Simulation summary

[r²SCAN+rVV10] 2D heterostructure BiClTe/GeBi2Te4: E_bind = 12.79 meV/Å², interface spacing = 3.664 Å
[r²SCAN+rVV10] 2D heterostructure PtS2/WSSe: E_bind = 16.50 meV/Å², interface spacing = 3.467 Å, interface dipole (ID) = 0.12 eV
[r²SCAN+rVV10] 2D heterostructure WS2/ZrS2: E_bind = 15.7 meV/Å², interface spacing = 3.37 Å, interface dipole (ID) = -0.0568 eV
[r²SCAN+rVV10] 2D heterostructure SnS2/MgPSe3: E_bind = 11.9 meV/Å², interface spacing = 3.55 Å, interface dipole (ID) = 0.0422 eV
[r²SCAN+rVV10] 2D heterostructure WSi2N4/HfS2: E_bind = 16.9 meV/Å², interface spacing = 3.32 Å, interface dipole (ID) = -0.0984 eV
[r²SCAN+rVV10] WTeS on MoTeSe: E_bind = 17.66 meV/Å², interface spacing = 3.424 Å, interface dipole (ID) = 0.034 eV
[r²SCAN+rVV10] 2D heterostructure BiTeCl/InSe: E_bind = 9.71 meV/Å², interface dipole (ID) = 0.005 eV
[r²SCAN+rVV10] 2D heterostructure PbO/TiNBr (remark: unreliable, as it has next to no gap): E_bind = 10.8 meV/Å², interface spacing = 3.67 Å, interface dipole (ID) = -0.922 eV
[r²SCAN+rVV10] 2D heterostructure Mo0.5W0.5Se2/HfSe2: E_bind = 15.67 meV/Å², interface spacing = 3.497 Å, interface dipole (ID) = -0.054 eV